DFT results

1. Na2CeSbS4 (#10): r²SCAN S 3p orbital occupancy per atom 4.8, sulfur 3p band centre (filled states only, valence band top at zero) -3.34 eV